LiNpO8Sb2 (Cmmm) by DFT-HSE06 => computed E_gap 2.86 eV
(21-30) La5P12Ru19 surface (P-62m), terminated by LaRu over RuP by DFT-r2SCAN => work function 3.68 eV
(213) Ga2MgN4Pb surface (I-42m) by DFT-r2SCAN (remark: may be polar) => specific surface energy 1.69 J m-2
H16N7Se3Sn (P-1) by r2SCAN+rVV10 => electric field gradient V_zz at Sn -12.5 ×10²¹ V/m², Sn quadrupolar asymmetry parameter η_Q 0.83
Co2GeMn (Fm-3m), double counting: fixed, kelvin: 600 by r2SCAN+DMFT at 600 K with a fixed double counting => magnetic-ion contribution to the states at the poorer edge of the DMFT gap (0 if there is no gap or a wide band sets it) 0.00 %
epsilon-MoO3 by r2SCAN+rVV10 => density of states effective mass of holes 5.6 m_e, effective DOS N_v (T = 300 K) 3.3e+20 cm⁻³, valence-band separation E_v1 − E_v2 0.00 eV
CV2 (P-3m1), -2.4% uniaxial strain along [11-20] by DFT-r2SCAN => lowest zone-center optical phonon frequency (negative if imaginary) 213.8 cm-1
fcc Pd (111)/γ-AgI (111)A Schottky contact, coincidence cell 3 by r2SCAN+rVV10 with HSE06 band edges (remark: this method failed a lab check: a barrier's change between two metals on one substrate) => barrier height Φ_Bn 1.16 eV, barrier height Φ_Bp 1.11 eV